{"compound": "PdGe2Se2", "space_group": "R-3, no. 148", "method": "r2SCAN+rVV10", "mean atomic volume [Å³ per atom]": 21.5}